First-principles data

Hf2 S1 Sb1 (space group R3m, No. 160) by MACE-MPA-0 (machine-learned potential) => unit-cell volume (hexagonal axes, Z = 3) 242.8 Å³, volume per atom 20.24 Å³
Au1 Fe4 Ta1 (space group F-43m, No. 216) by r2SCAN (remark: doubtful) => unit-cell volume 322.4 Å³, number of formula units Z 4
H2 Mg1 O2 (space group Pna21, No. 33) by r2SCAN+rVV10 => cell volume 146.0 Å³, number of atoms in the cell 20, volume per atom 7.300 Å³
Cs3AgSi4 (space group Pmmn) by r2SCAN => volume of the unit cell (16 atoms) 571.7 Å³, volume per atom 35.73 Å³
Mg8SeTe7 (space group Pmm2) by PBEsol => cell volume V 518.0 Å³, number of formula units Z 1
N2 Si1 Zn1 (space group P3m1, No. 156) by optB88-vdW => unit-cell volume 43.14 Å³, number of atoms in the cell 4
Hf1 Nb1 Ti1 Zn1 (space group P4mm, No. 99) by mBEEF => conventional cell volume (4 atoms) 69.49 Å³
Co1 Mn1 Ta1 Ti1 (space group P4mm, No. 99) by r2SCAN => cell volume (4 atoms) 54.84 Å³, volume per atom 13.71 Å³